Calculated properties

alpha-TeI, freestanding sheet, 2 monolayers
functional: PBE+D3(BJ)
remark: doubtful
cleavage energy: 0.37 J m-2

Ag3RbSeBr2 [Cmme]
functional: r²SCAN
atomic volume: 29.0 Å³/atom

CrCo2O6 [C2/m]
functional: PET-OMat, quasi-harmonic to first order (on a structure that the potential relaxed and DFT didn't)
average linear thermal expansion coefficient at 300 K (machine-learning potential): 7.8 ppm/°C
average coefficient of linear thermal expansion between 300 and 1000 K from a machine-learned interatomic potential: 10.0 ppm/°C
Grüneisen parameter γ at 300 K (MLIP): 1.11

L12 Rh3Th, neutral point defect Th_{i}, 32-atom host supercell, Th-rich regime
functional: LDA+SOC
remark: doubtful: it includes the strain energy of another functional's geometry
formation enthalpy: -1.88 eV

B2NAs [P-4m2], +2% (100) biaxial strain
functional: revTPSS
total energy per atom referenced to zero strain: 11.38 meV/atom
average of the two in-plane principal stresses (tension taken as positive): 9.463 GPa

ordered Ge0.25Si0.75 [R3m], -0.75% (0001) biaxial strain
functional: DFT-LDA
atomic volume: 19.8 Å³/atom

KCo3O6 [C2]
functional: r2SCAN+U
theoretical lowest direct bandgap: 1.78 eV

rock-salt TiN
functional: the RPA on formation and cohesion (on PBEsol's orbitals)
E_coh (RPA): 6.34 eV/atom
lab value: cohesive energy = 6.7 eV per atom (rock-salt)

MnWBr5 [C2/m]
functional: r2SCAN+U+rVV10
density ρ: 5.04 g/cm^3
energy relative to the most stable decomposition products: 55 meV/atom

BiLaO2Te [I4mm]
functional: HSE
theoretical lowest direct bandgap: 1.87 eV

PtSrP [P-6m2]
functional: r²SCAN
atomic volume: 22.0 Å³/atom

ordered Ga0.5Al0.5N [P3m1], +1.2% (0001) biaxial strain
functional: HSE06@PBE
theoretical lowest direct bandgap: 4.061 eV

AcYFr2S4 [P-3m1]
functional: r²SCAN
static dielectric constant κ: 12.3

ordered Mg0.6Zn0.4O [I4/mmm]
functional: r²SCAN
Fröhlich αe: 1.48
Fröhlich polaron binding energy for electrons: 116.5 meV
optical dielectric constant entering the Fröhlich polaron model: 3.68
static relative permittivity εs entering the polaron model: 14.1

SO3Cl5P [P1]
functional: r2SCAN+D4
atomic volume: 23.1 Å³/atom

ZnIr2Li [P-6m2]
functional: r²SCAN
atomic volume: 13.7 Å³/atom

HfRb2F6 [P-3m1]
functional: r²SCAN
remark: without LO-TO splitting
top zone-centre optical mode: 589 1/cm

OsSrF8 [P-42m], start: HSE06
functional: derived from G0W0 from HSE06
one-shot GW bandgap correction ΔEg on top of HSE06: 1.94 eV

Co3Na2Sb2O7 [P3]
functional: r2SCAN+U
atomic volume: 15.3 Å³/atom

SnInCo2Fe2Ti2 [R-3m], double counting: fixed, kelvin: 600
functional: PBEsol+DMFT at 600 K with a fixed double counting
share of the density of states projected onto magnetic ions at the poorer gap edge in dynamical mean-field theory (0 if there is no gap or a wide band sets it): 0.0 %

In2Ba3O4Te2 [Amm2]
functional: r2SCAN+rVV10
ΔHf: -2.01 eV/atom

PtGe [P63/mmc]
functional: r²SCAN
solar absorptivity of a planar surface: 33 %
localized surface plasmon resonance quality factor −ε1/ε2 at 800 nm: 0.34
reflectivity at 800 nm: 64 %
daylight transmittance at a film thickness of 10 nm: 28 %
variation of reflectance R with polarisation at 800 nm: 6 points
Ep,mid/Ep,max of the three principal plasma energies: 1

Rh3ScB2 [R-3m]
functional: r²SCAN
net spin moment: 0.00 μB/atom

RhCu2 [I4/mmm]
functional: r²SCAN
atomic volume: 12.4 Å³/atom